[r²SCAN] CrSc3C3 (No. 63): Bader volume averaged over Sc sites = 10.3 Å3, Bader volume averaged over Cr sites = 14.3 Å3, Bader volume averaged over C sites = 16.1 Å3
[r2SCAN+rVV10] SnTl2NaCl5 (No. 36): Bader volume averaged over Na sites = 9.6 Å3, Bader volume averaged over Tl sites = 31.5 Å3, Bader volume averaged over Sn sites = 25.1 Å3, Bader volume averaged over Cl sites = 32.1 Å3
[r²SCAN] PtZr3N (No. 63): Bader volume averaged over Zr sites = 14.8 Å3, Bader volume averaged over Pt sites = 28.4 Å3, Bader volume averaged over N sites = 12.8 Å3
[r2SCAN+rVV10] 1T''-NbTe2: Bader volume averaged over Nb sites = 15.6 Å3, Bader volume averaged over Te sites = 32.2 Å3
[r²SCAN] SnZrSc2 (No. 123): Bader volume averaged over Sc sites = 14.4 Å3, Bader volume averaged over Zr sites = 25.7 Å3, Bader volume averaged over Sn sites = 36.6 Å3
[r²SCAN] AgPH2Se4 (No. 1): Bader volume averaged over Ag sites = 24.4 Å3, Bader volume averaged over P sites = 15.8 Å3, Bader volume averaged over H sites = 7.3 Å3, Bader volume averaged over Se sites = 32.9 Å3
[r²SCAN] Sn3Pt2RhY3 (No. 189): Bader volume averaged over Y sites = 15.0 Å3, Bader volume averaged over Rh sites = 21.4 Å3, Bader volume averaged over Pt sites = 28.3 Å3, Bader volume averaged over Sn sites = 23.1 Å3
[r2SCAN+rVV10] Cs3Ce3PuSe8 (R-3m): Bader volume averaged over Cs sites = 39.0 Å3, Bader volume averaged over Ce sites = 20.9 Å3, Bader volume averaged over Pu sites = 21.6 Å3, Bader volume averaged over Se sites = 39.4 Å3